First-principles data

Q: What does r2SCAN give for SrMgPtGa2 (Imm2)?
A: The interband contribution to ε$_{2}$ at 0.5 eV is 59, the interband contribution to ε$_{2}$ at 0.75 eV is 32, the interband contribution to ε$_{2}$ at 1 eV is 28, the interband contribution to ε$_{2}$ at 1.25 eV is 27, the interband contribution to ε$_{2}$ at 1.5 eV is 24 and the interband contribution to ε$_{2}$ at 2 eV is 19.

Task: estimate the r2SCAN result for intermetallic Y$_{2}$Pt$_{2}$Ga (C2/c).
Answer: interband contribution to ε$_{2}$ at 0.5 eV 72, interband contribution to ε$_{2}$ at 0.75 eV 50, interband contribution to ε$_{2}$ at 1 eV 36, interband contribution to ε$_{2}$ at 1.25 eV 28, interband contribution to ε$_{2}$ at 1.5 eV 23 and interband contribution to ε$_{2}$ at 2 eV 15

Task: estimate the r2SCAN result for intermetallic Sr$_{4}$NiZn$_{3}$ (Pmm2).
Answer: interband contribution to ε$_{2}$ at 0.5 eV 67, interband contribution to ε$_{2}$ at 0.75 eV 44, interband contribution to ε$_{2}$ at 1 eV 29, interband contribution to ε$_{2}$ at 1.25 eV 17, interband contribution to ε$_{2}$ at 1.5 eV 14 and interband contribution to ε$_{2}$ at 2 eV 9.2

Q: What does r2SCAN give for titanium nickel phosphide (TiNiP) (Pnma)?
A: The interband contribution to ε$_{2}$ at 3 eV is 17 and the interband contribution to ε$_{2}$ at 5 eV is 8.3.

Task: estimate the r2SCAN result for Zr3Co2Ru (Cmmm).
Answer: interband contribution to ε$_{2}$ at 3 eV 20 and interband contribution to ε$_{2}$ at 5 eV 13

Task: estimate the r2SCAN+rVV10 result for Bi2Ta3Se6 (P63/mcm).
Answer: interband contribution to ε$_{2}$ at 0.5 eV 7.2, interband contribution to ε$_{2}$ at 0.75 eV 6.8, interband contribution to ε$_{2}$ at 1 eV 12, interband contribution to ε$_{2}$ at 1.25 eV 10, interband contribution to ε$_{2}$ at 1.5 eV 13 and interband contribution to ε$_{2}$ at 2 eV 9.8

Q: What does r2SCAN give for ruthenium indium antimonide (Ru$_{4}$InSb$_{12}$) (Im-3)?
A: The interband contribution to ε$_{2}$ at 3 eV is 34 and the interband contribution to ε$_{2}$ at 5 eV is 10.

Q: What does r2SCAN give for RhAuZn4 (Immm)?
A: The interband contribution to ε$_{2}$ at 3 eV is 13 and the interband contribution to ε$_{2}$ at 5 eV is 8.9.

Task: estimate the r2SCAN result for intermetallic TaW$_{14}$Mo (Cmmm).
Answer: interband contribution to ε$_{2}$ at 3 eV 20 and interband contribution to ε$_{2}$ at 5 eV 21

Q: What does r2SCAN give for intermetallic Ca$_{2}$MgPd$_{5}$Zn$_{2}$ (P4/mbm)?
A: The interband contribution to ε$_{2}$ at 3 eV is 7.0 and the interband contribution to ε$_{2}$ at 5 eV is 4.8.

Q: What does r2SCAN give for intermetallic AgAu$_{2}$Zn$_{4}$ (P2$_{1}$/m)?
A: The interband contribution to ε$_{2}$ at 3 eV is 8.0 and the interband contribution to ε$_{2}$ at 5 eV is 3.9.

Task: estimate the r2SCAN result for intermetallic Ba$_{2}$Pt$_{2}$In$_{3}$ (C2/m).
Answer: interband contribution to ε$_{2}$ at 0.5 eV 41, interband contribution to ε$_{2}$ at 0.75 eV 34, interband contribution to ε$_{2}$ at 1 eV 30, interband contribution to ε$_{2}$ at 1.25 eV 23, interband contribution to ε$_{2}$ at 1.5 eV 19 and interband contribution to ε$_{2}$ at 2 eV 17

Task: estimate the r2SCAN result for intermetallic NbNi$_{4}$Pt (F-43m).
Answer: interband contribution to ε$_{2}$ at 0.5 eV 71, interband contribution to ε$_{2}$ at 0.75 eV 92, interband contribution to ε$_{2}$ at 1 eV 74, interband contribution to ε$_{2}$ at 1.25 eV 51, interband contribution to ε$_{2}$ at 1.5 eV 45 and interband contribution to ε$_{2}$ at 2 eV 32

Task: estimate the r2SCAN result for intermetallic DyZn$_{2}$ (Imma).
Answer: interband contribution to ε$_{2}$ at 0.5 eV 60, interband contribution to ε$_{2}$ at 0.75 eV 56, interband contribution to ε$_{2}$ at 1 eV 39, interband contribution to ε$_{2}$ at 1.25 eV 24, interband contribution to ε$_{2}$ at 1.5 eV 21 and interband contribution to ε$_{2}$ at 2 eV 13

Task: estimate the r2SCAN result for intermetallic NiBi (Cmcm).
Answer: interband contribution to ε$_{2}$ at 3 eV 20 and interband contribution to ε$_{2}$ at 5 eV 8.0

Q: What does r2SCAN give for Nb2ZnC (P63/mmc)?
A: The interband contribution to ε$_{2}$ at 0.5 eV is 53, the interband contribution to ε$_{2}$ at 0.75 eV is 49, the interband contribution to ε$_{2}$ at 1 eV is 37, the interband contribution to ε$_{2}$ at 1.25 eV is 32, the interband contribution to ε$_{2}$ at 1.5 eV is 27 and the interband contribution to ε$_{2}$ at 2 eV is 23.

Q: What does r2SCAN give for Ca3Ag2Sn (P4/mmm)?
A: The interband contribution to ε$_{2}$ at 0.5 eV is 44, the interband contribution to ε$_{2}$ at 0.75 eV is 14, the interband contribution to ε$_{2}$ at 1 eV is 11, the interband contribution to ε$_{2}$ at 1.25 eV is 18, the interband contribution to ε$_{2}$ at 1.5 eV is 15 and the interband contribution to ε$_{2}$ at 2 eV is 8.8.

Q: What does r2SCAN give for intermetallic Zr$_{4}$PtCu (Cmmm)?
A: The interband contribution to ε$_{2}$ at 0.5 eV is 80, the interband contribution to ε$_{2}$ at 0.75 eV is 58, the interband contribution to ε$_{2}$ at 1 eV is 44, the interband contribution to ε$_{2}$ at 1.25 eV is 35, the interband contribution to ε$_{2}$ at 1.5 eV is 29 and the interband contribution to ε$_{2}$ at 2 eV is 28.

Task: estimate the r2SCAN result for yttrium copper gallium germanide (Y$_{2}$CuGa$_{2}$Ge) (P-6m2).
Answer: interband contribution to ε$_{2}$ at 3 eV 10 and interband contribution to ε$_{2}$ at 5 eV 10

Task: estimate the r2SCAN result for barium magnesium gold germanide (Ba$_{2}$Mg$_{4}$AuGe$_{3}$) (P-4m2).
Answer: interband contribution to ε$_{2}$ at 3 eV 17 and interband contribution to ε$_{2}$ at 5 eV 5.5

Task: estimate the r2SCAN result for copper molybdenum sulfide (Cu$_{3}$MoS$_{4}$) (P-43m).
Answer: interband contribution to ε$_{2}$ at 0.5 eV 3.0, interband contribution to ε$_{2}$ at 0.75 eV 3.9, interband contribution to ε$_{2}$ at 1 eV 1.1, interband contribution to ε$_{2}$ at 1.25 eV 0.32, interband contribution to ε$_{2}$ at 1.5 eV 0.09 and interband contribution to ε$_{2}$ at 2 eV 2.6

Q: What does r2SCAN give for lanthanum tin iodide (La$_{5}$Sn$_{3}$I) (P6$_{3}$/mcm)?
A: The interband contribution to ε$_{2}$ at 0.5 eV is 19, the interband contribution to ε$_{2}$ at 0.75 eV is 20, the interband contribution to ε$_{2}$ at 1 eV is 25, the interband contribution to ε$_{2}$ at 1.25 eV is 20, the interband contribution to ε$_{2}$ at 1.5 eV is 17 and the interband contribution to ε$_{2}$ at 2 eV is 15.

Q: What does r2SCAN give for intermetallic Ti$_{3}$Al$_{5}$ (Pmmm)?
A: The interband contribution to ε$_{2}$ at 3 eV is 14 and the interband contribution to ε$_{2}$ at 5 eV is 13.

Q: What does r2SCAN give for intermetallic Sr$_{5}$In$_{2}$Al$_{3}$Sn (P-6m2)?
A: The interband contribution to ε$_{2}$ at 3 eV is 12 and the interband contribution to ε$_{2}$ at 5 eV is 4.8.

Q: What does r2SCAN give for calcium magnesium nickel germanide (CaMgNi$_{2}$Ge$_{2}$) (P-3m1)?
A: The interband contribution to ε$_{2}$ at 3 eV is 6.9 and the interband contribution to ε$_{2}$ at 5 eV is 8.8.

Task: estimate the r2SCAN result for Ni4In (I4/m).
Answer: interband contribution to ε$_{2}$ at 0.5 eV 58, interband contribution to ε$_{2}$ at 0.75 eV 51, interband contribution to ε$_{2}$ at 1 eV 44, interband contribution to ε$_{2}$ at 1.25 eV 31, interband contribution to ε$_{2}$ at 1.5 eV 24 and interband contribution to ε$_{2}$ at 2 eV 17

Task: estimate the r2SCAN result for MgPd4Bi (C2/m).
Answer: interband contribution to ε$_{2}$ at 3 eV 9.9 and interband contribution to ε$_{2}$ at 5 eV 5.7

Q: What does r2SCAN give for cobalt palladium germanide (Co$_{2}$PdGe$_{2}$) (P4/mbm)?
A: The interband contribution to ε$_{2}$ at 3 eV is 11 and the interband contribution to ε$_{2}$ at 5 eV is 11.

Task: estimate the r2SCAN result for Sc6MgIr5 (Immm).
Answer: interband contribution to ε$_{2}$ at 0.5 eV 44, interband contribution to ε$_{2}$ at 0.75 eV 52, interband contribution to ε$_{2}$ at 1 eV 83, interband contribution to ε$_{2}$ at 1.25 eV 49, interband contribution to ε$_{2}$ at 1.5 eV 25 and interband contribution to ε$_{2}$ at 2 eV 11

Task: estimate the r2SCAN result for intermetallic BaAg$_{3}$Zn$_{2}$ (Cmcm).
Answer: interband contribution to ε$_{2}$ at 0.5 eV 73, interband contribution to ε$_{2}$ at 0.75 eV 56, interband contribution to ε$_{2}$ at 1 eV 44, interband contribution to ε$_{2}$ at 1.25 eV 35, interband contribution to ε$_{2}$ at 1.5 eV 30 and interband contribution to ε$_{2}$ at 2 eV 13

Task: estimate the r2SCAN result for fluorite-type PtSn$_{2}$.
Answer: interband contribution to ε$_{2}$ at 0.5 eV 26, interband contribution to ε$_{2}$ at 0.75 eV 27, interband contribution to ε$_{2}$ at 1 eV 27, interband contribution to ε$_{2}$ at 1.25 eV 21, interband contribution to ε$_{2}$ at 1.5 eV 17 and interband contribution to ε$_{2}$ at 2 eV 30

Task: estimate the r2SCAN+rVV10 result for BaAgTe2S4 (I-42m).
Answer: interband contribution to ε$_{2}$ at 3 eV 4.4 and interband contribution to ε$_{2}$ at 5 eV 6.2